monoclinic Ti6As2O (No. 12) by r2SCAN => C44 86.9 GPa, C55 84.6 GPa, C66 96.9 GPa, C15 2.7 GPa, C25 6.1 GPa, C35 -8.6 GPa